Formula  Space group  Case  Method  Remark  Result
praseodymium rhodium carbide (PrRh3C)  Pm-3m, cubic  -  r2SCAN with spin–orbit coupling  The undoped crystal's own electrons and holes change the coefficient by 10 μV/K or more up to 10²¹ per cm³ at 300 K, up to 10²¹ at 600 K and up to 10²¹ at 900 K, and the second set's often at heavier doping and lower temperature too. Those values, of which some even have their sign reversed, hang on the overlap, and on giving electrons and holes the same relaxation time. r2SCAN can close a real gap. In the DFT code and without spin-orbit coupling, HSE06 gives these bands no gap  undoped conductivity over relaxation time (300 K) 150 ×10¹⁸ per Ω m s; undoped conductivity over relaxation time (600 K) 150 ×10¹⁸ per Ω m s; undoped conductivity over relaxation time (900 K) 150 ×10¹⁸ per Ω m s
Ag2MnSnS4  I-4  at 300 K  DFT (r2SCAN)  -  cubic forces at classical thermal displacements percent of harmonic 24; four phonon percent of heat carrying phonons scattering 34; tunnelling percent of conductivity 14
ordered CdS0.2Se0.8  I-4m2, tetragonal  -  Stillinger-Weber (force field)  -  lowest optical phonon at the zone centre (negative if imaginary) 55.79 cm⁻¹
copper gallium tin selenide (CuGaSnSe4)  I-4, tetragonal  600 K  r2SCAN+rVV10  -  cubic forces at classical thermal displacements percent of harmonic 28; four phonon percent of heat carrying phonons scattering 18; tunnelling percent of conductivity 4
barium hafnium iridium oxide (Ba2HfIrO6)  R-3m, rhombohedral  -  DFT (r2SCAN)  -  states at the Fermi level 0.34 per eV per atom
Cu2Ga2TeSe3  C2, monoclinic  -  HSE06 with spin–orbit coupling  -  undoped Seebeck coefficient with scattering by density of states (900 K) -684 μV/K
La2YWO3N3  P21  -  DFT (r2SCAN)  -  bulk modulus 160 GPa
hexagonal Nb2GaC (0001) on top of fluorite-type PtIn2 (111), lattice match 2  -  -  r2SCAN+rVV10  -  work of separation 2.96 J/m²; shortest distance across 2.74 Å; contact potential 0.646 eV
Rh2PdSn4  R-3m  -  DFT (r2SCAN)  -  bulk modulus 122 GPa
niobium vanadium sulfide (NbVS2)  Pnma, orthorhombic  -  DFT (r2SCAN)  -  elastic constant (C44) 69.2 GPa; elastic constant (C55) 64.2 GPa; elastic constant (C66) 127 GPa
zirconium tantalum carbide (Zr2TaC3)  Immm, orthorhombic  -  r2SCAN+D3(BJ)-ATM  -  volume 12.2 Å³/atom
tetragonal CuAl2 (101) on top of 6H SiC (10-10)  -  -  r2SCAN+rVV10  -  shortest distance across 1.92 Å; interface dipole -0.428 eV
CsThAgPo3  Cmcm, orthorhombic  -  r2SCAN+rVV10  -  net moment 0.00 μB/atom
monolayer WS2 on IrO2(110)  -  -  r2SCAN+rVV10  -  unrelaxed work of separation 0.577 J/m²; spacing 2.15 Å; work function of the contact 6.01 eV; change of vacuum level on adding the sheet -0.663 eV
cobalt hafnium niobium selenide (Co2HfNb4Se12)  C2/m, monoclinic  -  r2SCAN+rVV10  -  magnetisation 0.017 T; spin polarisation at Fermi level -6 %
Ge2V2O7  C2/c, monoclinic  -  r2SCAN+U  -  highest mode slope 8.6 cm-1/GPa; highest mode Gruneisen parameter 0.79; bulk modulus 84 GPa
CsK2Br3  Immm  -  PET-OMat-S (machine-learned potential)  -  shear modulus (Hill average) 6.11 GPa; Young's modulus (Hill average) 15.68 GPa; Poisson's ratio (Hill average) 0.283; longitudinal speed of sound in a polycrystal 2.613 km/s; transverse speed of sound in a polycrystal 1.438 km/s; elastic Debye temperature 137.0 K
barium nickel tin antimonide (BaNi2SnSb)  P4/nmm, tetragonal  -  DFT (r2SCAN)  -  reflectance (450 nm) 29 %; reflectance (550 nm) 34 %; reflectance (633 nm) 49 %; reflectance (650 nm) 50 %
BaCaPt4Bi2Sb2  Pm, monoclinic  superlattice period 1 + 1  PET-MAD-S 1.6 (machine-learned potential)  -  bulk modulus 81 GPa
bismuth rhodium telluride (BiRhTe)  P2_1/c, monoclinic  -  DFT (r2SCAN)  -  electrons per atom (filled shells, Te 5s) 1.8; band centre from the Fermi level (filled shells, Te 5s) -11.99 eV; electrons per atom (filled shells, Te 5p) 4.1; band centre from the Fermi level (filled shells, Te 5p) -3.78 eV
YCuOSe  P4/nmm, tetragonal  -  DFT (r2SCAN)  -  lowest optical phonon at the zone centre (negative if imaginary) 57.42 cm⁻¹; mean electronic relative permittivity 6.998; long-wavelength refractive index (mean over directions) 2.646
RbK(BH4)2  R-3m, rhombohedral  -  DFT (r2SCAN)  -  field gradient Vzz (Rb) 0.58 ×10²¹ V/m²; field gradient's asymmetry (Rb) 0.00; quadrupole coupling size (Rb) 1.88 MHz; highest NQR line (Rb) 0.941 MHz; field gradient Vzz (K) -0.106 ×10²¹ V/m²; field gradient's asymmetry (K) 0.00
ordered CuTe0.5S1.5  Cc, monoclinic  -  DFT (r2SCAN)  signs depend on the cell's orientation  electrons' part of the Pockels coefficient (r33) 0.20 pm/V; electrons' part of the Pockels coefficient (r11) -4.60 pm/V; electrons' part of the Pockels coefficient (r62) 1.74 pm/V; electrons' part of the Pockels coefficient (r42) 1.34 pm/V; electrons' part of the Pockels coefficient (r31) -1.30 pm/V; electrons' part of the Pockels coefficient (r21) 1.79 pm/V
Ta-V-Mo compound TaV2Mo  P4/mmm, tetragonal  -  DFT (r2SCAN)  -  interband ε2 (0.5 eV) 79; interband ε2 (0.75 eV) 43; interband ε2 (1 eV) 30; interband ε2 (1.25 eV) 23; interband ε2 (1.5 eV) 24; interband ε2 (2 eV) 25